Simulation summary

NiPt3 (space group No. 166) by r²SCAN → reflectance at 450 nm 67 %, reflectance at 550 nm 69 %, reflectance at 633 nm 72 %, reflectance at 650 nm 73 %
CaAu11Sn (space group C2/m) by r²SCAN → average Bader charge of Ca 1.54 e, average Bader charge of Au -0.22 e, average Bader charge of Sn 0.88 e
MgRhSn (space group P4/nmm) by r²SCAN → 4d orbital population per Rh atom (occupied states) 8.6, barycentre of the filled part of the Rh 4d band referenced to the Fermi energy -2.82 eV, 5s orbital population per Sn atom (occupied states) 1.6, barycentre of the filled part of the Sn 5s band referenced to the Fermi energy -7.80 eV, 5p orbital population per Sn atom (occupied states) 3.2, barycentre of the filled part of the Sn 5p band referenced to the Fermi energy -3.14 eV
La2PN (space group No. 13) by HSE06 → computed band gap 0.86 eV